First-principles data

formula & space group & method & result \\
\hline
Sr2ZrSnO6 & C2/m & GGA-PBEsol & unit cell volume (20 atoms) 269.5 Å³ \\
Cr2Cl5 & C2/c & GGA-PBE & unit cell volume (Z = 4) 646.0 Å³ \\
BaMg3O4 & Pm-3m & GGA-PBEsol & unit cell volume 107.4 Å³; number of atoms in the cell 8; volume per atom 13.43 Å³ \\
rhombohedral Cs$_3$MoReO$_8$ & R3m & r²SCAN & unit cell volume (hexagonal axes, 39 atoms) 840.8 Å³; volume per atom 21.56 Å³ \\
rock salt NbC & - & WC & unit cell volume 88.73 Å³; number of atoms in the cell 8 \\
MgNiZrTi3O10 & P-1 & HSE & unit cell volume 347.2 Å³; number of formula units Z 2; volume per atom 10.85 Å³ \\
ScIn2YN4 & R3m & r²SCAN & unit cell volume (hexagonal axes, Z = 3) 308.5 Å³; volume per atom 12.85 Å³ \\
trigonal Zr$_{10}$AlGaSn$_6$ & P$\bar{3}$1m & DFT-LDA & unit cell volume 366.1 Å³; number of formula units Z 1 \\
monoclinic Sc$_6$InAs$_2$Se$_3$ & C2/m & r²SCAN & unit cell volume 510.5 Å³; number of formula units Z 2 \\
Ag2Ga & P-62m & r²SCAN & unit cell volume (Z = 3) 150.9 Å³ \\
CaLaPtSi & Pm & PET-OMAD-S (machine-learned potential) & unit cell volume (8 atoms) 194.2 Å³ \\
K2Cu3O4 & C2/m & r2SCAN+U & unit cell volume (18 atoms) 227.5 Å³ \\
triclinic (NOF$_2$)(BF$_4$) & P1 & r2SCAN+rVV10 & unit cell volume (9 atoms) 103.1 Å³; volume per atom 11.46 Å³ \\
monoclinic BaCaY$_2$S$_5$ & P2$_1$/m & r²SCAN & unit cell volume 467.3 Å³; number of formula units Z 2; volume per atom 25.96 Å³ \\
monoclinic La$_2$Ni$_2$GaAl & Pm & r²SCAN & unit cell volume 357.3 Å³; number of atoms in the cell 18 \\
NiAs-type BaO & P6$_3$/mmc & r2SCAN+D4 & unit cell volume 81.47 Å³; number of atoms in the cell 4 \\